[r²SCAN with HSE06 band edges] X2-Lu2SiO5 (C2/c), As_Si: zero-phonon transition energy for hole capture by the q = -1 defect = 3.58 eV, reorganisation energy λ for hole capture by a centre of charge -1 = 1.49 eV, average phonon energy for hole capture in charge state -1 = 47 meV, lower bound on the electron–phonon coupling strength (Huang–Rhys S) for hole capture at defect charge -1 = 31.4, classical activation barrier to radiationless hole capture at a centre of charge -1 = 0.73 eV, PL band maximum ħω_max for radiative capture of a VBM hole in charge state -1 = 2.08 eV